Simulation summary

LDA run on cinnabar (mercuric sulfide) finished: unit cell volume = 131.6 Å³, number of formula units Z = 3
r2SCAN run on BST50 (BaSrTi2O6) in Cm finished: unit cell volume (20 atoms) = 249.2 Å³
r2SCAN run on CaNi5Pt42 in C2/m finished: unit cell volume (96 atoms) = 1448 Å³, volume per atom = 15.08 Å³
PBEsol run on CaIn2Sb in C2/m finished: unit cell volume (Z = 2) = 207.1 Å³
MS1 run on Ti2Sb in P63/mmc finished: unit cell volume (Z = 2) = 108.5 Å³
PET-OMat-S (machine-learned potential) run on Zn2Cd2S2SeTe in Aem2 finished: unit cell volume = 837.2 Å³, number of formula units Z = 4, volume per atom = 26.16 Å³
PET-OMAD-S (machine-learned potential) run on WRh in Pmma finished: unit cell volume (Z = 2) = 57.78 Å³, volume per atom = 14.45 Å³
r2SCAN run on Li5AlF8 in Pmc2_1 finished: unit cell volume = 268.0 Å³, number of formula units Z = 2
r²SCAN+D3(BJ)-ATM run on V2GaN in P63/mmc finished: unit cell volume = 91.30 Å³, number of formula units Z = 2
HSE06 run on CuZr2Sb3 in P-4m2 finished: unit cell volume (Z = 1) = 131.7 Å³
PBE run on InPb2N in P6_3/mmc finished: unit cell volume = 192.5 Å³, number of formula units Z = 2
GAM run on TaO2F in Imma finished: unit cell volume (Z = 4) = 246.3 Å³
HSE03 run on Ti2CuAg3 in P-6m2 finished: unit cell volume = 97.35 Å³, number of atoms in the cell = 6
optPBE-vdW run on Ga2Te2BrI in Cm finished: unit cell volume = 432.5 Å³, number of formula units Z = 2, volume per atom = 36.04 Å³
BEEF-vdW run on FeIr2Cd3 in P4/mmm (remark: not the ground state) finished: unit cell volume (Z = 1) = 103.5 Å³
r2SCAN run on silver aluminium telluride (AgAlTe2) in I-42d finished: unit cell volume = 490.9 Å³, number of atoms in the cell = 16
PET-OMat-S (machine-learned potential) run on EuPt3 in Fm-3m finished: unit cell volume = 301.5 Å³, number of atoms in the cell = 16, volume per atom = 18.84 Å³
GFN1-xTB (tight binding) run on zinc-blende SiGe in F-43m finished: unit cell volume = 185.1 Å³, number of formula units Z = 4
PET-OMat-S (machine-learned potential) run on Sc5SnTe4 in I4/m finished: unit cell volume (Z = 2) = 514.7 Å³
r²SCAN+rVV10 run on Cs2NaLuCl6 in R-3m finished: unit cell volume (hexagonal axes, Z = 6) = 1792 Å³
SOGGA run on Pd3SnSe5 in R3 finished: unit cell volume (hexagonal axes) = 521.2 Å³, number of formula units Z = 3
r2SCAN run on VRe2Si2 in I4/mmm finished: unit cell volume = 133.1 Å³, number of atoms in the cell = 10
r2SCAN run on CsInO2 in C2/c finished: unit cell volume = 395.8 Å³, number of atoms in the cell = 16
rev-vdW-DF2 run on CrVTe4 in P2/m finished: unit cell volume = 151.4 Å³, number of formula units Z = 1